Computed values

| Formula | Space group | Case | Method | Remark | Result |
|---|---|---|---|---|---|
| vanadium zinc aluminum carbide (V4ZnAlC2) | P-6m2, no. 187 | in the unit cell of V4AuAlC2 | PBEsol | doubtful: the k-mesh, or the interpolation on it, may be too coarse | dimensionless electron–phonon coupling λ_el-ph 0.433 |
| V4CN3 | P2/m, no. 10 | - | r2SCAN | - | dimensionless electron–phonon coupling λ_el-ph 0.503; 300 K electron mean free path 3.980 nm |
| intermetallic TaIr3Al2 | P4/mmm, no. 123 | - | PBEsol | doubtful | dimensionless electron–phonon coupling λ_el-ph 0.302 |